DFT results

At the r²SCAN+rVV10 level, RbGe<sub>2</sub>SbCl<sub>8</sub> (P-1) shows an occupied Sb 5s band center relative to the valence band maximum of -7.48 eV, a n(Sb 5p) per atom summed over filled states of 1.9, a n(Cl 3p) per atom summed over filled states of 5.4 and an occupied Cl 3p band center relative to the valence band maximum of -2.56 eV. At the PBEsol level, V<sub>4</sub>CuNi<sub>3</sub> (Fmm2) (+1.5% (001) biaxial strain, out-of-plane dimension fixed) shows a D(E) averaged from about 0.2 eV below to about 0.2 eV above E<sub>F</sub> of 1.184 states/eV per atom, a ΔE vs. the undeformed cell of 7.585 meV/atom and a mean in-plane stress σ<sub>∥</sub> (positive = tensile) of 6.893 GPa. At the LDA level, Zn<sub>2</sub>SnGe<sub>2</sub>O<sub>8</sub> (C2/m) (remark: doubtful: it includes the strain energy of another functional's geometry) shows a mixing enthalpy with respect to C2/m Zn<sub>2</sub>Ge<sub>3</sub>O<sub>8</sub> and C2/m Zn<sub>2</sub>Sn<sub>3</sub>O<sub>8</sub> of 21.00 meV/atom. At the r²SCAN+rVV10 level, C9H20Br5N (I-4) shows an energy above the convex hull of 114 meV/atom, an energy of cohesion of 3.83 eV per atom and a density ρ of 2.26 g cm⁻³. According to LDA, ordered MgSnP<sub>1.5</sub>As<sub>0.5</sub> (C2) has a formation energy of -0.27 eV per atom. According to r2SCAN, Nb substituting for Ta (Nb<sub>Ta</sub>) in D022 TaAl<sub>3</sub> (1 of 9 replaced) has a ΔE<sub>sub</sub> of -0.47 eV. According to r²SCAN + SOC, free carriers (electrons) in RhGa<sub>3</sub> (P4<sub>2</sub>/mnm) (remark: The undoped crystal's own electrons and holes change the coefficient by 10 μV/K or more up to 10²¹ per cm³ at 300 K, up to 10²¹ at 600 K and up to 10²¹ at 900 K, and the second set's often at heavier doping and lower temperature too. Those values, of which some even have their sign reversed, hang on the overlap, and on giving electrons and holes the same relaxation time. HSE06 gives these bands no gap) has a peak relaxation-time-normalized power factor at 300 K of 2.0 ×10¹⁰ W/(m K² s), a peak relaxation-time-normalized power factor at 600 K of 5.7 ×10¹⁰ W/(m K² s) and a peak relaxation-time-normalized power factor at 900 K of 10 ×10¹⁰ W/(m K² s). According to r²SCAN+rVV10, C<sub>12</sub>H<sub>20</sub>Cl<sub>2</sub>CuN<sub>4</sub>O<sub>12</sub> (P-1) has a volume magnetization μ<sub>0M</sub> of 0.025 T. At the HSE06 level, Ag<sub>2</sub>CdSnSe<sub>2</sub>S<sub>2</sub> (C2) shows a calculated direct band gap of 1.19 eV. According to r²SCAN+rVV10, a-Ta<sub>0.57</sub>Nb<sub>0.25</sub>Ti<sub>0.18</sub>O<sub>2.41</sub> (remark: a learned potential made the glass) has a density ρ of 5.993 g cm⁻³, an elastic modulus of 84.403 GPa, an average coordination number of the cations of 5.526, a bond length averaged over all bonds of 1.940 Å and a formation energy per atom of -3.011 eV per atom. According to r²SCAN+rVV10, orthorhombic SiP (at 300 kelvin) has a lattice contribution to the thermal conductivity parallel to a of 92 W/m-K, a κ<sub>lat</sub> (b axis) of 30 W/m-K and a lattice thermal conductivity κ<sub>l</sub> in the c direction of 3.1 W/m-K. According to r²SCAN+rVV10, Ga<sub>2</sub>TeS<sub>2</sub> (I4<sub>1</sub>md) (at 600 kelvin) has a lattice contribution to the thermal conductivity parallel to a of 2.0 W/m-K, a κ<sub>lat</sub> (b axis) of 2.0 W/m-K and a lattice thermal conductivity κ<sub>l</sub> in the c direction of 2.2 W/m-K. At the r²SCAN+rVV10 level, Rb2ZnPH (P21/m) shows an electron effective mass for density of states calculations of 0.81 m_0, a N<sub>c</sub> at 300 K of 1.8e+19 cm^-3, a gap to the next-higher conduction band of 0.41 eV, a hole effective mass of 2.0 m_0, a valence band DOS mass of 7.2 m_0 and an effective DOS N<sub>v</sub> (T = 300 K) of 4.8e+20 cm^-3. According to HSE06, PbTc2O3F6 (P-3m1) has a magnitude of the largest Tc magnetic moment within atomic spheres of 0.60 Bohr magnetons. At the r2SCAN level, ordered FrNa<sub>0.5</sub>Li<sub>0.5</sub>Se (P-4m2) (uniaxially strained by +3% along [100]) shows an optical absorption threshold at 10 per micron of 3.516 eV, an optical reflectance for 589 nm light of 14.62 %, a refractive index at 589 nm of 2.238, an optical constant k at λ = 589 nm of 0.000, a refractive index at 193 nm of 1.590 and an optical constant k at λ = 193 nm of 1.269. According to r²SCAN+rVV10, Ag<sub>2</sub>CuAlTe<sub>4</sub> (I-4) has a closest Cu–Te contact distance of 2.53 Å, a closest Al–Te contact distance of 2.62 Å and a closest Ag–Te contact distance of 2.73 Å. According to r2SCAN, CaY<sub>3</sub>S<sub>4</sub> (I4/mmm) has a V<sub>zz</sub>(Ca) of 0.22 ×10²¹ V/m², an EFG asymmetry parameter η at the Ca site of 0.00, a magnitude of C<sub>Q</sub>(Ca) of 0.222 MHz and a frequency of the uppermost Ca NQR line of 0.048 MHz. At the r2SCAN level, Pb<sub>2</sub>HoAl<sub>3</sub>O<sub>8</sub> (Pn-3m) shows a formation energy of -2.82 eV per atom. At the r²SCAN+rVV10 level, ReP<sub>2</sub>H<sub>8</sub>Br<sub>6</sub> (Fm-3m) shows a magnitude of the Re spin magnetic moment with spin-orbit coupling of 1.93 Bohr magnetons. According to r²SCAN+rVV10 with HSE06 band edges, the gadolinium tantalate (001)/orthorhombic barium titanate (010) interface (remark: 4f levels left out) has an E<sub>v</sub>(film) - E<sub>v</sub>(substrate) of -0.72 eV and an E<sub>c</sub>(film) - E<sub>c</sub>(substrate) of 1.37 eV. At the PET-OMat-S (machine-learned potential) level, Ba<sub>5</sub>Ga<sub>5</sub>Sn (P-6m2) (+1.2% (0001) biaxial strain) shows a volume of 32.6 Å3/atom. According to r2SCAN, Y<sub>3</sub>AgZn (Cmcm) has a formation energy of -0.27 eV per atom. According to HSE06, PbLaFe<sub>2</sub>O<sub>6</sub> (Imm2) has a calculated band gap of 0.00 eV. At the r2SCAN level, Rh<sub>2</sub>Al (Pnma) shows a density ρ of 9.51 g cm⁻³, a ΔE vs. competing phases of 62 meV/atom, an energy of cohesion of 5.54 eV per atom and a DOS at E<sub>F</sub> of 0.57 per eV per atom.